[rev-vdW-DF2] ordered Ge0.5Si0.5C (P-6m2): volume of the conventional unit cell (4 atoms) = 60.25 Å³
[LDA] LuHf2NbO8 (Cmm2): unit cell volume = 293.6 Å³, number of formula units Z = 2
[SevenNet-l3i5 (machine-learned potential)] L10 CoPd: volume of the unit cell = 26.99 Å³, number of atoms in the cell = 2
[r2SCAN+rVV10] Cs2NaPdCl6 (P4/mmm): unit-cell volume = 544.8 Å³, number of atoms in the cell = 20
[HSE06] NaBi2NbO6 (P21/c): unit cell volume = 276.8 Å³, number of formula units Z = 2
[MACE-MPA-0 (machine-learned potential)] NaLiSrSiO4 (I-4): volume of the unit cell = 199.6 Å³, number of formula units Z = 2
[r²SCAN] Zr6IrC4 (Cmcm): volume of the unit cell (Z = 4) = 665.3 Å³
[PBE+D3(BJ)] Ga3P2As (Imm2): unit cell volume = 257.4 Å³, number of atoms in the cell = 12, volume per atom = 21.45 Å³
[r2SCAN+SOC] Mg4IrPtIn2 (P-6m2): volume of the conventional unit cell (Z = 1) = 155.0 Å³
[OFR2] LuRu2B2 (I4/mmm): conventional cell volume = 140.0 Å³, number of formula units Z = 2
[r2SCAN+U] RhMo3O12 (P1): unit-cell volume = 207.2 Å³, number of formula units Z = 1
[r²SCAN] Zr16Al4C13S7 (P3m1): cell volume = 592.8 Å³, number of atoms in the cell = 40